compound; symmetry; case; theory; highest spin moment of any atom [μB]
MnHgCl2; C2/m, monoclinic; biaxial ε∥ = +0.8%, (010) plane; SOGGA11-X; 4.575
MoGaO4 (110) surface; I41md, tetragonal; 6.9 Å thick; HSE03; 0.802